First-principles data

1. Ir1 Rh1 Y2 [#123]: r²SCAN ε$_2$ at 3 eV excluding the intraband (Drude) term 8.2, ε$_2$ at 5 eV excluding the intraband (Drude) term 11